Calculated properties

With PBEsol, we obtain for ZnGaInO$_4$ (R3m) a volume of the unit cell (hexagonal axes) of 245.9 Å³ and a number of formula units Z of 3. With r2SCAN, we obtain for Ta$_2$NiMg$_2$O$_8$ (C2/m) a unit cell volume of 294.6 Å³ and a number of formula units Z of 2.